- tetragonal NbCaBaKO5 (P4/nmm): DFT-r2SCAN average volume per atom 15.7 Å^3/atom